Calculated properties

When Cd3ZnO4 (C2/m) is calculated with MACE-MPA-0+D3(BJ) (machine-learned potential), the volume of the conventional unit cell is 198.0 Å³ and the number of formula units Z is 2.

When Zr5Sn3C (P63/mcm) is calculated with r2SCAN meta-GGA, the unit cell volume (Z = 2) is 364.3 Å³.

We ran r2SCAN meta-GGA on beta-sulfur trioxide (P21/c) and found that its unit cell volume (Z = 4) is 222.7 Å³.

When MnFeNiO4 (Imma) is calculated with GGA-PBEsol, the cell volume V (Z = 4) is 275.7 Å³.

When 2H-WSe2 (P63/mmc) is calculated with PET-OMAD-S+D3(BJ) (machine-learned potential), the unit cell volume is 113.0 Å³ and the number of atoms in the cell is 6.

When Ag24Mg7ScF48 (P-1) is calculated with r2SCAN meta-GGA, the cell volume is 1066 Å³ and the number of atoms in the cell is 80.

We ran r2SCAN meta-GGA on CsCl-type CdAg and found that its unit cell volume is 37.39 Å³ and its number of formula units Z is 1.

We ran MACE-MPA-0+D3(BJ) (machine-learned potential) on AlAsSSe3 (P1) and found that its unit cell volume is 150.2 Å³ and its number of atoms in the cell is 6.